First-principles data

crystal, symmetry, case, method, remark, result
cubic Ag-Pt compound Ag₃Pt, #221, -, HSE12s, doubtful, DOS within ~0.4 eV of EF 0.220 states/eV per atom
hexagonal CaCo₆Sb₄ (calcium cobalt antimonide), #187, "Pb on the Sb site (Pb_Sb) (9-fold site), 1 of 12 replaced", AM05, -, DOS within ~0.4 eV of EF 0.879 states/eV per atom
tetragonal Y-Ti-Co compound YTi₂Co₂, #139, "Cu on the Co site (Cu_Co), 1 of 10 replaced", DFT (PBEsol), -, DOS within ~0.4 eV of EF 0.828 states/eV per atom
tetragonal Nb-Ir-Zn compound Nb₃Ir₄Zn, #123, "Rh on the Ir site (Rh_Ir) (next to 4 Ir and 8 Nb), 1 of 16 replaced", DFT (r2SCAN), -, DOS within ~0.4 eV of EF 0.743 states/eV per atom
tetragonal WMoSi₂ (tungsten molybdenum silicide), #99, -, DFT (LDA), -, DOS within ~0.4 eV of EF 0.334 states/eV per atom
NbCo2Ni2Ag, Imm2, -, hybrid DFT (HSE06), -, DOS within ~0.4 eV of EF 0.368 states/eV per atom; spin polarization ratio near the Fermi energy -5.62 %; maximum atom-resolved spin moment 1.976 Bohr magnetons
cubic Mg-Ag-Cu-In compound MgAgCuIn, #216, -, DFT (r2SCAN), -, DOS within ~0.4 eV of EF 0.219 states/eV per atom
rhombohedral Zr₇CrN₈ (zirconium chromium nitride), #166, "neutral Cr-on-Zr antisite (Cr_Zr) (site 1 of 4), 48-atom simulation cell", DFT (r2SCAN), -, DOS within ~0.4 eV of EF 0.322 states/eV per atom; spin polarization ratio near the Fermi energy -3.40 %; total spin moment ms of the cell 9.504 Bohr magnetons; maximum atom-resolved spin moment 2.485 Bohr magnetons
cubic NiZnAs (nickel zinc arsenide), #216, "Co on the Ni site (Co_Ni), 1 of 8 replaced", DFT (r2SCAN), -, DOS within ~0.4 eV of EF 0.471 states/eV per atom
orthorhombic ZrTiSi₂ (zirconium titanium silicide), #25, at 9 gigapascals, SCAN, -, DOS within ~0.4 eV of EF 0.481 states/eV per atom
orthorhombic NaRaAgAs₂ (sodium radium silver arsenide), #22, -, DFT (r2SCAN), -, DOS within ~0.4 eV of EF 0.159 states/eV per atom; polycrystalline shear modulus in the Voigt-Reuss-Hill approximation 26.48 GPa; modulus of elasticity (Hill average) 66.39 GPa; Hill-averaged Poisson ratio 0.254; longitudinal wave speed cL in a polycrystal 3.498 km/s; transverse acoustic velocity vT in polycrystalline form 2.009 km/s
TaNbRu2Co2Al2, P-4m2, 1 + 1 superlattice, DFT (PBEsol), -, DOS within ~0.4 eV of EF 0.621 states/eV per atom; spin polarization ratio near the Fermi energy 39.78 %; maximum atom-resolved spin moment 0.801 Bohr magnetons
orthorhombic ZrTi₂VSi₈ (zirconium titanium vanadium silicide), #38, "neutral Si monovacancy (v_Si) (next to 8 Si, 2 Ti, 1 V and 1 Zr), 36-atom simulation cell", DFT (PBEsol), -, DOS within ~0.4 eV of EF 0.339 states/eV per atom
trigonal HfSnS₂Te₂, #156, -, HSE06+D3(BJ), -, DOS within ~0.4 eV of EF 0.186 states/eV per atom
MnFe8Co3Pd4, P4mm, -, hybrid DFT (HSE06), -, DOS within ~0.4 eV of EF 0.348 states/eV per atom; spin polarization ratio near the Fermi energy -40.48 %; maximum atom-resolved spin moment 3.909 Bohr magnetons
orthorhombic W₃C (tungsten carbide), #62, -, r2SCAN+rVV10, -, DOS within ~0.4 eV of EF 0.391 states/eV per atom
orthorhombic Sc-Ag-Al-Ga compound Sc₄Ag₄AlGa₃, #44, -, DFT (r2SCAN), -, DOS within ~0.4 eV of EF 0.607 states/eV per atom; highest Gamma-point phonon wavenumber of the calculated cell 309.4 cm-1
monoclinic Sc-Zr-Ru compound Sc₅ZrRu₆, #12, -, hybrid DFT (HSE06), -, DOS within ~0.4 eV of EF 0.482 states/eV per atom
orthorhombic Ti-Nb compound Ti₃Nb, #59, -, DFT (LDA), -, DOS within ~0.4 eV of EF 1.426 states/eV per atom
hexagonal Pd-Cd compound Pd₃Cd, #194, -, HSE03, -, DOS within ~0.4 eV of EF 0.645 states/eV per atom
triclinic ZrTaW₂C₄ (zirconium tantalum tungsten carbide), #2, -, DFT (r2SCAN), -, DOS within ~0.4 eV of EF 0.236 states/eV per atom
monoclinic Hf-Zr-Al compound Hf₃Zr₅Al₄, #8, -, BEEF-vdW, -, DOS within ~0.4 eV of EF 0.774 states/eV per atom; mixing energy relative to Zr₂Al and Hf₂Al in the P6̄2m structure 3.150 meV/atom
Na16Ba6N, Im-3m, "neutral Ba interstitial, 46-atom cell", DFT (PBEsol), -, DOS within ~0.4 eV of EF 0.808 states/eV per atom
orthorhombic Co-Ni-Pt-Al compound Co₁₀NiPtAl₄, #44, -, WC, -, DOS within ~0.4 eV of EF 1.196 states/eV per atom; spin polarization ratio near the Fermi energy -63.70 %; maximum atom-resolved spin moment 1.313 Bohr magnetons
orthorhombic Ir-In-Sn compound IrIn₂Sn₂, #41, "(1,1) superlattice", hybrid DFT (HSE06), -, DOS within ~0.4 eV of EF 0.362 states/eV per atom
tetragonal Ba-Sr-La-Ca compound Ba₂SrLa₃Ca₆, #107, "biaxial ε∥ = +3%, (110) plane", HISS, -, DOS within ~0.4 eV of EF 1.175 states/eV per atom; energy difference ΔE with respect to the unstrained lattice 5.663 meV/atom; ⟨σ∥⟩ (tension positive) 0.675 GPa
tetragonal Pd₄Cu₃As (palladium copper arsenide), #139, "neutral Cu monovacancy (V_Cu) (next to 4 As, 2 Cu and 8 Pd), 32-atom simulation cell", r2SCAN+SOC, -, DOS within ~0.4 eV of EF 0.392 states/eV per atom
Ti7Pb4, R-3m, on the lattice of Ti7Sn4, DFT (PBEsol), -, DOS within ~0.4 eV of EF 0.994 states/eV per atom
HfTiTa2Se2Te6, P1, -, DFT (LDA), -, DOS within ~0.4 eV of EF 0.564 states/eV per atom